DFT results

formula  symmetry  theory  remark  result
La2SiGe  P21/m  PBEsol  -  unit cell volume 202.8 Å³; number of formula units Z 2
ZrCu  Cmmm  PBEsol  -  unit cell volume 132.9 Å³; number of atoms in the cell 8
CuAu-ordered In0.5Ga0.5Sb  -  PBE  -  unit cell volume 134.6 Å³; number of atoms in the cell 4
Ag2CuSn  P4/mmm  PET-OMat-S (machine-learned potential)  -  unit-cell volume (Z = 1) 71.51 Å³
ZnCd3Se4  P-43m  r2SCAN  -  unit cell volume 217.6 Å³; number of atoms in the cell 8
Ta2Nb2CrN5  P-6m2  PET-OMat-S (machine-learned potential)  -  unit cell volume 105.8 Å³; number of formula units Z 1
In2AlPSb2  I-4m2  r2SCAN  -  cell volume 359.4 Å³; number of atoms in the cell 12
WMoS3Se  P3m1  GFN1-xTB (tight binding)  -  cell volume 106.4 Å³; number of atoms in the cell 6
CsGaS2-mC16  C2/c  PET-OMAD-S (machine-learned potential)  -  unit-cell volume (Z = 4) 482.9 Å³
Cu2ScAlCl8  C2  PET-OMat-S (machine-learned potential)  -  unit cell volume (Z = 2) 681.5 Å³
MgHf3O4  Pm-3m  WC  -  unit-cell volume 91.25 Å³; number of formula units Z 1
Ru7Al  Fm-3m  r2SCAN  -  unit cell volume (32 atoms) 436.5 Å³
Au2AgSn3In2  P-4m2  PBEsol  -  volume of the conventional unit cell 174.7 Å³; number of formula units Z 1; volume per atom 21.84 Å³
Ca3SiGe5  R3  PET-MAD-S 1.6 (machine-learned potential)  -  unit cell volume (hexagonal axes, Z = 3) 612.0 Å³; volume per atom 22.67 Å³
In6Se5S  Cm  PET-OMat-S+D3(BJ) (machine-learned potential)  -  volume of the conventional unit cell (Z = 2) 691.3 Å³
BaMnIrAs2  I-4m2  LDA  doubtful: it relaxed to a cell whose proportions differ from the given one's by over 8%  unit cell volume 200.0 Å³; number of atoms in the cell 10